DFT results

mBEEF gives barium magnesium sulfide (Ba$_{2}$MgS$_{3}$) (space group P$\bar{3}$m1, No. 164) a cell volume V (Z = 1) of 164.7 Å³ and a volume per atom of 27.46 Å³.

DFT-r2SCAN predicts that barium copper palladium oxide (Ba$_{2}$CuPdO$_{4}$) (space group Pmma, No. 51) has a unit-cell volume (Z = 2) of 272.5 Å³ and a volume per atom of 17.03 Å³.

BEEF-vdW gives ordered In$_{0.5}$Ga$_{0.5}$BP$_{2}$ (space group Amm2, No. 38) a unit cell volume of 274.5 Å³ and a number of atoms in the cell of 16.

DFT (LDA) gives Al$_{2}$NP (space group R3m, No. 160) a conventional cell volume (hexagonal axes) of 175.5 Å³ and a number of atoms in the cell of 12.

DFT-r2SCAN predicts that Pb3Si6C (space group Imm2) has a unit cell volume of 459.6 Å³ and a number of formula units Z of 2.

DFT (LDA) predicts that Ba4SrAu2S4O4 (space group Immm) has a unit cell volume of 635.2 Å³, a number of atoms in the cell of 30 and a volume per atom of 21.17 Å³.

DFT-r2SCAN predicts that ordered Ba$_{0.5}$Sr$_{0.5}$ZrO$_{3}$ (space group R3, No. 146) has a cell volume (hexagonal axes, 30 atoms) of 468.7 Å³.

PET-OMat-S (machine-learned potential) predicts that AuCu$_{3}$Sn$_{4}$ intermetallic (space group C2/m, No. 12) has a volume of the unit cell of 329.8 Å³, a number of formula units Z of 2 and a volume per atom of 20.61 Å³.

PET-OMat-S (machine-learned potential) gives hafnium platinum palladium germanide (Hf$_{2}$PtPdGe$_{2}$) (space group Cm, No. 8) a volume of the unit cell of 233.5 Å³ and a number of formula units Z of 2.

DFT-PBEsol predicts that niobium ruthenium boride (Nb$_{2}$RuB$_{2}$) (space group P4/mnc, No. 128) has a volume of the unit cell (20 atoms) of 233.0 Å³.

DFT-PBEsol gives cadmium mercury zinc sulfide (CdHgZn$_{2}$S$_{4}$) (space group R3m, No. 160) a unit cell volume (hexagonal axes) of 528.2 Å³ and a number of formula units Z of 3.

r2SCAN+rVV10 gives cotunnite-type ThS$_{2}$ a unit-cell volume of 268.4 Å³, a number of formula units Z of 4 and a volume per atom of 22.37 Å³.

DFT-PBEsol predicts that lithium iron fluoride (LiFeF$_{6}$) (space group R$\bar{3}$, No. 148) has a unit cell volume (hexagonal axes, Z = 3) of 323.1 Å³.

DFT (LDA) predicts that C$_{18}$H$_{4}$F$_{4}$N$_{4}$Te$_{4}$ (space group P$\bar{1}$, No. 2) (remark: doubtful: it relaxed to a cell whose proportions differ from the given one's by over 8%) has a unit cell volume of 437.8 Å³, a number of atoms in the cell of 34 and a volume per atom of 12.88 Å³.

DFT-PBEsol gives ordered Sn$_{0.25}$Si$_{0.75}$O$_{2}$ (space group Pmmm, No. 47) a unit cell volume (12 atoms) of 107.8 Å³.

DFT-PBE gives Cd$_{2}$SeTe (space group R$\bar{3}$m, No. 166) a unit cell volume (hexagonal axes) of 316.4 Å³ and a number of formula units Z of 3.